Simulation summary

1. Cr0.25Cd0.75Se in #186, chemically disordered alloy: r2SCAN+rVV10 mean sizes of spin moments in atomic spheres (Cr) 3.46 μB
2. Mg0.75Ni0.25TiO3 in #148, chemically disordered alloy: r2SCAN+U mean sizes of spin moments in atomic spheres (Ni) 1.69 μB
3. Co2FeGa0.25Si0.75 in #225, chemically disordered alloy: r2SCAN mean sizes of spin moments in atomic spheres (Co) 1.48 μB, mean sizes of spin moments in atomic spheres (Fe) 3.05 μB
4. Ba2Ir0.467Sn0.533O4 in I4/mmm, random alloy: r2SCAN mean sizes of spin moments in atomic spheres (Ir) 0.46 μB
5. Lu0.5Gd1.5O3 in Ia-3, random alloy: r2SCAN mean sizes of spin moments in atomic spheres (Gd) 6.85 μB
6. V0.5Fe1.5O3 in R-3c, random alloy: r2SCAN+U mean sizes of spin moments in atomic spheres (Fe) 3.88 μB, mean sizes of spin moments in atomic spheres (V) 1.40 μB, mean sizes of spin moments in atomic spheres (O) 0.07 μB